1. MgCu2GeTe4 (I-42m): DFT (r2SCAN) cell volume V 454.7 Å³, number of atoms in the cell 16
2. HfSn2S3Se3 (R3): PET-MAD-S 1.6+D3(BJ) (machine-learned potential) conventional cell volume (hexagonal axes) 657.2 Å³, number of formula units Z 3
3. Zn2Ge3Pb3O8 (P4mm): DFT (LDA) conventional cell volume (16 atoms) 245.7 Å³
4. Pr12Ni6Sb (Im-3): DFT (r2SCAN) cell volume 1040 Å³, number of atoms in the cell 38
5. BaCaEr6Co14Si14 (Pmma): DFT (r2SCAN) volume of the conventional unit cell 1120 Å³, number of formula units Z 2, volume per atom 15.56 Å³
6. hexagonal-diamond Ge (P63/mmc): DFT (PBEsol) cell volume (4 atoms) 91.15 Å³, volume per atom 22.79 Å³
7. TaRu2 (P6422): DFT (PBEsol) unit cell volume 135.0 Å³, number of formula units Z 3, volume per atom 14.99 Å³
8. Na2TlIn3I6 (C2/m): r2SCAN+rVV10 unit cell volume (Z = 2) 925.7 Å³